First-principles data

When monoclinic ordered In₀.₅Ga₀.₅As (space group Cm) is calculated with PBEsol, the conventional cell volume (8 atoms) is 203.7 Å³. When monoclinic EuSbO₄ (space group P2₁/c) is calculated with r²SCAN, the conventional cell volume (Z = 4) is 309.6 Å³.